## Cs₂TiF₂Cl₄ in C2/m, monoclinic
r2SCAN results
lowest photon energy hν with α ≥ 10 μm⁻¹: 2.975 eV
optical reflectivity at a wavelength of 589 nm: 9.124 %
optical constant n at 589 nm: 1.866
imaginary part of the refractive index at 589 nm: 0.000
optical constant n at 193 nm: 1.185
imaginary part of the refractive index at 193 nm: 0.678

## strontium aluminum tantalum oxide Sr₂AlTaO₆ in P4/mmm, tetragonal, P4/mmm ordering, 67% unlike pairs
PBEsol results
lowest photon energy hν with α ≥ 10 μm⁻¹: 3.713 eV
optical reflectivity at a wavelength of 589 nm: 15.58 %
optical constant n at 589 nm: 2.304
imaginary part of the refractive index at 589 nm: 0.000
optical constant n at 193 nm: 2.030
imaginary part of the refractive index at 193 nm: 0.605

## Kr in Fm3̄m, cubic
rev-vdW-DF2 results
lowest photon energy hν with α ≥ 10 μm⁻¹: 7.661 eV
optical reflectivity at a wavelength of 589 nm: 3.909 %
optical constant n at 589 nm: 1.493
imaginary part of the refractive index at 589 nm: 0.000
optical constant n at 193 nm: 1.667
imaginary part of the refractive index at 193 nm: 0.000
experimental value: Kr (solid, Fm-3m): refractive index = 1.346 (at 546.1 nm, solid at the triple point)

## calcium tin telluride Ca₄SnTe₅ in I4/mmm, tetragonal
r2SCAN results
remark: doubtful: the k-mesh, or the interpolation on it, may be too coarse
lowest photon energy hν with α ≥ 10 μm⁻¹: 1.804 eV
optical reflectivity at a wavelength of 589 nm: 57.67 %
optical constant n at 589 nm: 2.102

## Ga₂Al₄P₅As in P3m1, trigonal
HSE06 results
lowest photon energy hν with α ≥ 10 μm⁻¹: 3.755 eV
optical reflectivity at a wavelength of 589 nm: 24.18 %
optical constant n at 589 nm: 2.935
imaginary part of the refractive index at 589 nm: 0.000
optical constant n at 193 nm: 2.233
imaginary part of the refractive index at 193 nm: 2.839